First-principles data

| compound | symmetry | functional | net moment [μB/formula unit] |
|---|---|---|---|
| Li$_{2}$TlAlS$_{4}$ | Pmn2$_{1}$, orthorhombic | r²SCAN+rVV10 | 0.00 |